InGaTe₂I₂ [P1, no. 1] | HSE06+D3(BJ) | volume of the conventional unit cell 209.3 Å³ | number of formula units Z 1